vdW-DF3-opt2 predicts that Mg4RhPd2Ag (R-3m) has a DOS within ~0.2 eV of EF of 0.418 states/eV per atom.
r²SCAN+rVV10 gives two-layer NbOCl₂ a W_sep of 0.215 J m-2, an interfacial shear stiffness of 23.3 GPa/nm and a vertical distance between the layers' facing surface atoms of 2.349 Å.
HSE12s+SOC gives the (110) face of PtGaGe (F-43m, No. 216) (6.3 Å thick layer) (remark: doubtful: it includes the strain energy of another functional's geometry) a specific surface energy of 1.11 J m-2.
r²SCAN with HSE06 band edges predicts that a missing Cu atom in Cu₃PSe₄ (I-42m, No. 121) (site 2a: 0 0 0) has an acceptor ionization energy (0/−) of 0.03 eV and an acceptor level (0/−) below Ec of 0.92 eV.
r²SCAN and r²SCAN+rVV10 gives K₆InTe₄Cl (P6₃mc, No. 186) an electronic dielectric constant of 3.94, an ionic dielectric constant of 3.89, a refractive index n of 1.98, a n_max − n_min of 0.022, a reflectivity below the band gap of 0.109 and a high-frequency polarizability α∞ of 51.7 Å³ per formula unit.
vdW-DF2 gives Gd₄GaSbS₉ (Aea2, No. 41) (remark: in its own antiferromagnetic order) a net magnetization of 0.00 μB/atom.
r²SCAN+U gives K₂FeNpO₆ (Fm-3m, No. 225) a distance between the nearest neptunium and oxygen atoms of 2.02 Å, a distance between the nearest iron and oxygen atoms of 2.03 Å and a distance between the nearest potassium and oxygen atoms of 2.86 Å.
r²SCAN gives ZrAu₄Al₃ (R-3m, No. 166) a calculated fundamental gap including spin–orbit effects of 0.00 eV.
r²SCAN predicts that Ra₂ScNpO₆ (Fm-3m, No. 225) has a net magnetization of 0.00 μB/atom.
r²SCAN predicts that Na₅PoO₆ (C2/m, No. 12) has an E_f of -1.39 eV atom⁻¹.
r²SCAN+rVV10 gives C14H18Cl2N2 (C2) an electron effective mass me* along the b direction of 2.1 m_e and an electron effective mass along [001] of 2.3 m_e.
r²SCAN+rVV10 predicts that Ba₂NiRh (R3m, No. 160) has a Ni atomic magnetic moment μ(Ni) of 0.08 μB and a Rh atomic magnetic moment μ(Rh) of 0.04 μB.
r²SCAN with HSE06's shift gives Ge₇Te₂₀Se₇₃ glass (at.%) (remark: a learned potential made the glass) a refractive index at a wavelength of 1550 nm of 3.216.
r²SCAN gives the (001) surface of HfRh4Zn2Ga (P4/mmm) (ending in ZnGa over 2 Rh) a work function of 3.16 eV.
r²SCAN+rVV10 gives CrIrTe₄ (C2/m, No. 12) a Cr 3d orbital occupancy per atom of 4.9, a barycentre of the filled part of the Cr 3d band referenced to the Fermi energy of -1.96 eV, an Ir 5d orbital occupancy per atom of 8.1, a barycentre of the filled part of the Ir 5d band referenced to the Fermi energy of -2.80 eV, a Te 5s orbital occupancy per atom of 1.8 and a barycentre of the filled part of the Te 5s band referenced to the Fermi energy of -11.37 eV.
r²SCAN predicts that La₄Mg₃Sn (R-3m, No. 166) has an imaginary part of the interband dielectric function at 0.5 eV of 37, an imaginary part of the interband dielectric function at 0.75 eV of 32, an imaginary part of the interband dielectric function at 1 eV of 39, an imaginary part of the interband dielectric function at 1.25 eV of 32, an imaginary part of the interband dielectric function at 1.5 eV of 26 and an imaginary part of the interband dielectric function at 2 eV of 18.
HSE gives KAgZnTe₂ (I-4m2, No. 119) an average volume per atom of 29.9 Å^3/atom.
r²SCAN predicts that CsIO₄ (Pnma, No. 62) has a principal EFG component Vzz at the Cs site of -3.10 ×10²¹ V/m², an EFG asymmetry parameter η at the Cs site of 0.67, a Cs quadrupolar coupling magnitude of 0.257 MHz, a maximum cesium nuclear quadrupole resonance (NQR) frequency of 0.053 MHz, a principal EFG component Vzz at the I site of -0.25 ×10²¹ V/m² and an EFG asymmetry parameter η at the I site of 0.53.
HSE predicts that TlBC₄N₄ (I4₁/a, No. 88) has a calculated min. direct gap of 6.26 eV, a calculated fundamental gap including spin–orbit effects of 5.94 eV and a calculated Eg^dir (with SOC) of 6.00 eV.
r²SCAN+rVV10 predicts that Cs2Mg3I8 (C2/m) has an E_f of -1.35 eV atom⁻¹.
r²SCAN gives AgGaO(SO₄) (C2/c, No. 15) a principal EFG component Vzz at the Ag site of -8.34 ×10²¹ V/m², an EFG asymmetry parameter η at the Ag site of 0.50, a principal EFG component Vzz at the Ga site of -23.1 ×10²¹ V/m², an EFG asymmetry parameter η at the Ga site of 0.24, a Ga quadrupolar coupling magnitude of 95.5 MHz and a maximum gallium nuclear quadrupole resonance (NQR) frequency of 48.2 MHz.
r²SCAN predicts that YCrAl₁₁ (C2/m, No. 12) has an average volume per atom of 16.7 Å^3/atom.
r²SCAN and HSE06 predicts that Sr2ScRuO6 (C2/m) has a highest polar LO phonon frequency of 782 cm⁻¹.
r²SCAN predicts that the (20-1) face of Sr₂MgTeO₆ (C2/m, No. 12) (a half layer of Mg termination above SrO₂) has an unoccupied surface-state position below the conduction band edge of 0.38 eV and a scalar surface stress ½ Tr f (positive if tensile) of -1.1 N/m.